Calculated properties

According to r2SCAN meta-GGA, monoclinic Ca2 Ga1 Ge1 N1 (space group P2_1/m) (at 300 K) has a third- to second-order force ratio F3/F2 in percent at classical thermal displacements of 18, a 100 × τ_4ph⁻¹/τ_total⁻¹ for heat-carrying modes of 5 and a wave-like tunneling share of κL in percent of 5.

According to r2SCAN+U, orthorhombic Ba1 Br1 Mn1 O2 (space group Cmcm) (at 600 K) has a third- to second-order force ratio F3/F2 in percent at classical thermal displacements of 25, a 100 × τ_4ph⁻¹/τ_total⁻¹ for heat-carrying modes of 25 and a wave-like tunneling share of κL in percent of 10.

At the r2SCAN meta-GGA level, monoclinic Ca1 O6 Ta2 (space group C2/m) (at 300 K) shows a third- to second-order force ratio F3/F2 in percent at classical thermal displacements of 14, a 100 × τ_4ph⁻¹/τ_total⁻¹ for heat-carrying modes of 5 and a wave-like tunneling share of κL in percent of 4.

According to r2SCAN meta-GGA, orthorhombic inverse perovskite Ca3GeO (space group Pnma) (at 600 K) has a third- to second-order force ratio F3/F2 in percent at classical thermal displacements of 21, a 100 × τ_4ph⁻¹/τ_total⁻¹ for heat-carrying modes of 23 and a wave-like tunneling share of κL in percent of 31.

According to r2SCAN meta-GGA, calcite-type ScBO3 (space group R-3c) (at 600 K) has a third- to second-order force ratio F3/F2 in percent at classical thermal displacements of 19, a 100 × τ_4ph⁻¹/τ_total⁻¹ for heat-carrying modes of 10 and a wave-like tunneling share of κL in percent of 7.

At the r2SCAN meta-GGA level, triclinic As1 Bi1 Mg1 O5 (space group P-1) (at 300 K) shows a third- to second-order force ratio F3/F2 in percent at classical thermal displacements of 15, a 100 × τ_4ph⁻¹/τ_total⁻¹ for heat-carrying modes of 5 and a wave-like tunneling share of κL in percent of 6.

At the r2SCAN meta-GGA level, Co3Ru (space group P-6m2) (at 600 K) shows a third- to second-order force ratio F3/F2 in percent at classical thermal displacements of 24, a 100 × τ_4ph⁻¹/τ_total⁻¹ for heat-carrying modes of 22 and a wave-like tunneling share of κL in percent of 7.

At the r2SCAN meta-GGA level, MgNb2O6 (space group P21/c) (at 600 K) shows a third- to second-order force ratio F3/F2 in percent at classical thermal displacements of 20, a 100 × τ_4ph⁻¹/τ_total⁻¹ for heat-carrying modes of 9 and a wave-like tunneling share of κL in percent of 29.

At the r2SCAN meta-GGA level, LiNbO3-type PbZnO3 (space group R3c) (at 600 K) shows a third- to second-order force ratio F3/F2 in percent at classical thermal displacements of 25, a 100 × τ_4ph⁻¹/τ_total⁻¹ for heat-carrying modes of 17 and a wave-like tunneling share of κL in percent of 18.

At the r2SCAN meta-GGA level, MgBeS2 (space group I-42d) (at 300 K) shows a third- to second-order force ratio F3/F2 in percent at classical thermal displacements of 18, a 100 × τ_4ph⁻¹/τ_total⁻¹ for heat-carrying modes of 5 and a wave-like tunneling share of κL in percent of 1.

At the r2SCAN meta-GGA level, monoclinic Au1 Rh1 S2 (space group C2/c) (at 300 K) shows a third- to second-order force ratio F3/F2 in percent at classical thermal displacements of 15, a 100 × τ_4ph⁻¹/τ_total⁻¹ for heat-carrying modes of 13 and a wave-like tunneling share of κL in percent of 1.

At the r2SCAN meta-GGA level, triclinic Cu1 Lu3 O6 (space group P-1) (at 300 K) shows a third- to second-order force ratio F3/F2 in percent at classical thermal displacements of 15, a 100 × τ_4ph⁻¹/τ_total⁻¹ for heat-carrying modes of 8 and a wave-like tunneling share of κL in percent of 4.

At the r2SCAN meta-GGA level, orthorhombic Ca3 Mg1 Sn2 (space group Ibam) (at 600 K) shows a third- to second-order force ratio F3/F2 in percent at classical thermal displacements of 27, a 100 × τ_4ph⁻¹/τ_total⁻¹ for heat-carrying modes of 15 and a wave-like tunneling share of κL in percent of 16.

At the r2SCAN meta-GGA level, antiperovskite Ca3SnO (space group Pm-3m) (at 600 K) shows a third- to second-order force ratio F3/F2 in percent at classical thermal displacements of 19, a 100 × τ_4ph⁻¹/τ_total⁻¹ for heat-carrying modes of 17 and a wave-like tunneling share of κL in percent of 9.

According to r2SCAN meta-GGA, monoclinic B2 Eu3 O6 (space group C2/c) (at 300 K) has a third- to second-order force ratio F3/F2 in percent at classical thermal displacements of 15, a 100 × τ_4ph⁻¹/τ_total⁻¹ for heat-carrying modes of 9 and a wave-like tunneling share of κL in percent of 10.

At the r2SCAN meta-GGA level, normal spinel Mg2TiO4 (at 300 K) shows a third- to second-order force ratio F3/F2 in percent at classical thermal displacements of 15, a 100 × τ_4ph⁻¹/τ_total⁻¹ for heat-carrying modes of 4 and a wave-like tunneling share of κL in percent of 2.